tetragonal intermetallic MnIn (P4/mmm) / r2SCAN+SOC / D(E) averaged from about 0.2 eV below to about 0.2 eV above EF: 0.617 states/eV per atom / largest atomic spin magnetic moment: 3.816 μB / maximum absolute local orbital moment: 0.011 μB
tetragonal ZnBeS2 (zinc beryllium sulfide) (I-42d) / HSE06 / computed direct band gap: 4.15 eV / computed electronic band gap Eg with SOC included: 4.14 eV
tetragonal DyRh2Si2 (dysprosium rhodium silicide) (I4/mmm) / r²SCAN / intraband plasma frequency Ωp: 4.4 eV / rms Fermi velocity: 0.52 ×10⁶ m/s / electron–phonon coupling-weighted log-average phonon energy ħω_log: 22 meV / α²F(ω)/ω-weighted RMS phonon energy: 30 meV / electron-phonon coupling constant λ times mean square phonon energy: 310 meV² / phonon energy at which the cumulative electron-phonon coupling λ(ω) reaches half its total: 20 meV
trigonal intermetallic CaAgZn2Al2 (P-3m1) / r²SCAN / maximum ρλ over the transport axes: 19.7 ×10⁻¹⁶ Ω m²